Computed values

Calculations on FeMnV2 in P4/mmm with r2SCAN meta-GGA yield a log moment slope with log volume of 1.44 and a hydrostatic bulk modulus of 113 GPa. Calculations on KAuS2 in P4/mbm with r2SCAN+rVV10 yield a distance to the next valence band of 0.59 eV. Calculations on SrNiAs in I41md with r2SCAN meta-GGA yield a calculated band gap of 0.0 eV. Calculations on BiU2N2 in I4/mmm with r2SCAN meta-GGA yield a colour CIELAB (L*) of 73, a colour CIELAB (a*) of -4, a colour CIELAB (b*) of 2 and a colour CIELAB (C*) of 4. With r2SCAN meta-GGA, we obtain for the AlPd4MgSc2(1 0 1) surface in P4/mmm (outermost layer a half layer of MgAl, subsurface 2 Pd) a surface energy of 1.6 J/m2. With r2SCAN+rVV10, we obtain for ScOBr in Pmmn (calculated at 300 K) a median speed (heat carriers along the worst direction) of 1.5 km/s and a median lifetime (heat carriers along the worst direction) of 23 ps. Calculations on conduction electrons in Cu3AsSe3S in Cm with r2SCAN with spin–orbit coupling (remark: The undoped crystal's own electrons and holes change the coefficient by 10 μV/K or more up to 10²¹ per cm³ at 300 K, up to 10²¹ at 600 K and up to 10²¹ at 900 K, and the second set's often at heavier doping and lower temperature too. Those values, of which some even have their sign reversed, hang on the overlap, and on giving electrons and holes the same relaxation time. r2SCAN can close a real gap. HSE06 gives these bands no gap) yield a Seebeck coefficient at 300 K (doping 1e+18 per cm³) of 26 μV/K, a Seebeck coefficient at 300 K (doping 1e+19 per cm³) of 26 μV/K, a Seebeck coefficient at 300 K (doping 1e+20 per cm³) of 25 μV/K and a Seebeck coefficient at 300 K (doping 1e+21 per cm³) of -4 μV/K. With HSEsol, we obtain for ordered ZnSe0.2S0.8 in I-4 an energy of formation of -0.9 eV/atom.